First-principles data

formula & space group & functional & result \\
\hline
CdHg4Se5 & I-4 & HSE06 & volume of the unit cell 588.9 Å³; number of formula units Z 2 \\
CdMg2Te3 & I4/mmm, #139 & PBEsol & volume of the unit cell 315.3 Å³; number of atoms in the cell 12 \\
Ag7AuF4 & P3m1, #156 & r2SCAN & volume of the unit cell (12 atoms) 178.9 Å³; volume per atom 14.91 Å³ \\
ZrMoGe4 & F222 & SevenNet-l3i5 (machine-learned potential) & volume of the unit cell (Z = 4) 406.6 Å³; volume per atom 16.94 Å³ \\
F6NaRh & R-3, #148 & r2SCAN & volume of the conventional unit cell (hexagonal axes) 339.4 Å³; number of formula units Z 3; volume per atom 14.14 Å³ \\
CuGa5Se8 & C2 & r2SCAN & cell volume V 666.1 Å³; number of formula units Z 2 \\
FeKLaO6Ta & F-43m, #216 & PET-OMat-S (machine-learned potential) & volume of the unit cell (40 atoms) 496.4 Å³ \\
sphalerite (SZn) & - & PET-OMat-S+D3(BJ) (machine-learned potential) & cell volume V 155.7 Å³; number of atoms in the cell 8 \\
GaIn3Te4 & Pm, #6 & r²SCAN+D3(BJ) & volume of the unit cell (8 atoms) 275.8 Å³ \\
Al2PdPt3Zr2 & P3m1, #156 & PBEsol & unit cell volume 134.9 Å³; number of atoms in the cell 8 \\
Bi3Pd2Pt & R-3c, #167 & PBEsol & unit cell volume (hexagonal axes) 802.1 Å³; number of atoms in the cell 36 \\
La3As2Sb & P-3m1 & PBEsol & unit cell volume (6 atoms) 180.7 Å³ \\